Ti6Ga2O in Fm-3m; MS1; cell volume V (Z = 4) 537.9 Å³
orthorhombic MgAlVO₄ in Imma, no. 74; r2SCAN meta-GGA; cell volume V 281.4 Å³; number of formula units Z 4
hexagonal SrAgBi in P-6m2, no. 187; PET-MAD-S 1.6 (machine-learned potential); cell volume V 92.19 Å³; number of atoms in the cell 3
MgCrV3S8 in R3m; r2SCAN meta-GGA; cell volume V (hexagonal axes, 39 atoms) 729.3 Å³
cubic TiCu₃ in Fm-3m, no. 225; r²SCAN-L; cell volume V 205.7 Å³; number of atoms in the cell 16
orthorhombic Zr₄RhCu in Cmmm, no. 65; r2SCAN meta-GGA; cell volume V 231.6 Å³; number of atoms in the cell 12
tetragonal CrRhPdPt in P4mm, no. 99; r2SCAN meta-GGA; cell volume V (Z = 1) 56.96 Å³
monoclinic SrZrBi₂O₈ in C2/m, no. 12; SevenNet-l3i5 (machine-learned potential); cell volume V 361.2 Å³; number of formula units Z 2
monoclinic Sb₂Po₂Te in C2/m, no. 12; r²SCAN+rVV10; cell volume V (Z = 4) 690.4 Å³; volume per atom 34.52 Å³
Pd6TlBBi in P-6; SevenNet-l3i5 (machine-learned potential); cell volume V (Z = 1) 147.2 Å³
monoclinic CdSnZn₂Te₄ in C2/m, no. 12; r2SCAN meta-GGA; cell volume V (Z = 2) 424.2 Å³
GaAlP2 in R3m; revTPSS; cell volume V (hexagonal axes) 245.4 Å³; number of formula units Z 3
monoclinic Li₃B₄O₆N in Cc, no. 9; r2SCAN meta-GGA; cell volume V 381.4 Å³; number of atoms in the cell 56
cubic NbRh₇ in Fm-3m, no. 225; GFN1-xTB (tight binding); cell volume V 449.9 Å³; number of atoms in the cell 32
orthorhombic Li₂MnCl₄ in Imma, no. 74; r²SCAN+rVV10; cell volume V (28 atoms) 560.8 Å³
monoclinic CoFe in P2₁/m, no. 11; MEAM (force field); cell volume V (4 atoms) 45.78 Å³